Simulation summary

With SevenNet-0 (machine-learned potential), we obtain for lithium copper tantalum selenide (LiCu2TaSe4) (space group No. 111) a volume of the conventional unit cell of 205.7 Å³, a number of atoms in the cell of 8 and a volume per atom of 25.71 Å³. Calculations on ScIn2F6 (space group P-1) with DFT-r2SCAN yield a volume of the conventional unit cell of 140.1 Å³ and a number of formula units Z of 1.